DFT results

Compound & Space group & Case & Functional & Energy relative to the unstrained structure [meV atom⁻¹] & Mean biaxial stress (tension positive) [GPa] \\
\hline
AlBN$_{2}$ & #156 & (0001) in-plane biaxial strain of -0.5% & DFT-LDA & 0.742 & -3.014 \\
B20 MnGe & - & (111) in-plane biaxial strain of +2% & SevenNet-0 (machine-learned potential) & 5.560 & 3.219 \\